LiHgB2C2 [P-3m1, no. 164] by r2SCAN+D3(BJ)-ATM -> volume of the conventional unit cell (Z = 1) 62.46 Å³
MgHgZnTe3 [P3m1, no. 156] by MACE-MPA-0 (machine-learned potential) -> volume of the conventional unit cell 202.6 Å³, number of atoms in the cell 6
La3RuI3 [P-31m, no. 162] by r2SCAN+rVV10 -> volume of the conventional unit cell (Z = 2) 523.0 Å³
HfMo7 [C2/m] by r2SCAN -> volume of the conventional unit cell (Z = 2) 258.2 Å³
C17H16N2 [P-1, no. 2] by r2SCAN+rVV10 -> volume of the conventional unit cell 634.2 Å³, number of formula units Z 2, volume per atom 9.060 Å³
LuAl(BO3)2 [R-3, no. 148] by r2SCAN -> volume of the conventional unit cell (hexagonal axes) 284.4 Å³, number of formula units Z 3
Zr7RhInAl [P4/mmm] by r2SCAN -> volume of the conventional unit cell (Z = 2) 416.6 Å³, volume per atom 20.83 Å³
SrCaPtAu [F-43m, no. 216] by r2SCAN -> volume of the conventional unit cell (Z = 4) 385.8 Å³, volume per atom 24.11 Å³